DFT results

1. MgZn2O3 [P3m1, trigonal]: SevenNet-0 (machine-learned potential) mean atomic volume 12.4 Å3/atom
2. CrGeO4 [I4_1md, tetragonal]: r2SCAN+U E_compound − E_competing phases 22 meV atom⁻¹
3. NaSrIrH6 [F-43m]: r²SCAN mean atomic volume 11.5 Å3/atom
4. AgIn2S3Br [Imm2, orthorhombic], temperature: 300: Boltzmann equation in PET-MAD, on a structure that the potential relaxed and DFT didn't mean lattice thermal conductivity κL at 300 K (BTE, machine learning potential) 0.84 W/m·K, largest eigenvalue of the κl tensor at 300 K (MLIP + BTE) 0.90 W/m·K, lowest principal lattice thermal conductivity (LTC) at 300 K from a phonon BTE calculation with a machine learning potential (MLP) 0.73 W/m·K, κL,max/κL,min at 300 K (MLIP, BTE) 1.23, average isotopically pure lattice thermal conductivity at 300 K (BTE, machine-learning potential) 0.84 W/m·K, mode-averaged relative phonon linewidth ⟨Γ/ω⟩ (MLFF + BTE, 300 K) 5.5 %
5. ThOTe [P4/nmm, tetragonal]: r²SCAN mass per unit volume 8.52 g cm⁻³, E_compound − E_competing phases -92 meV atom⁻¹, E_coh 6.58 eV per atom [expt.: density = 9.72 g/cm³ (PbFCl type, X-ray density, X-ray diffraction)]
6. InTiTaO6 [P4_2nm, tetragonal]: r²SCAN theoretical band-gap energy 2.65 eV
7. CdZnS2 [P-4m2, tetragonal], at 0.5 GPa: HSE06@PBE theoretical direct band gap 2.541 eV
8. AgTaSe3 [Pnma, orthorhombic]: r2SCAN+rVV10 net magnetization 0.00 μ_B/atom
9. CuCrF6 [R-3, rhombohedral], transition: Curie: PBE+U linear response Weiss constant θ from linear-response Jij -424 K, spin-wave bandwidth (linear response) 194 meV, spin-wave stiffness D from linear response 1330 meV Å²
10. RhBr3 [C2/m, monoclinic], (001)-oriented surface: r2SCAN+rVV10 surface ionization potential (IP) 6.34 eV
11. Ba2RuTaO6 [P4/mmm, tetragonal], +1% biaxial strain in the (001) plane: SCAN theoretical band-gap energy 0.00 eV
12. BiSbTe3, two-dimensional structure, two layers, turned 180°, Te over Sb: PBE+D3(BJ) bilayer binding energy 0.437 J m-2
13. Ru2Ge3 [I4/mmm, tetragonal]: r²SCAN (remark: without LO-TO splitting) highest-frequency Γ mode without LO–TO splitting 250 1/cm
14. Ti3Ni4Sb4 [P-43m, cubic]: PBE mass per unit volume 6.97 g cm⁻³, E_compound − E_competing phases -86 meV atom⁻¹, E_coh 4.69 eV per atom
15. AlBP2 [P-4m2, tetragonal], -2.25% biaxial strain in the (110) plane: PBE0@PBE theoretical band-gap energy 1.74 eV
16. BP4S3I3 [P2_1/m, monoclinic]: r2SCAN+D4 mean atomic volume 29.0 Å3/atom